Simulation summary

ZrNb2B6 in P6/mmm | GGA-PBE | cell volume V (Z = 1) 86.31 Å³ | volume per atom 9.590 Å³
ZrRuGe₂Si₂ in No. 5 | r2SCAN+rVV10 | unit-cell volume (12 atoms) 182.8 Å³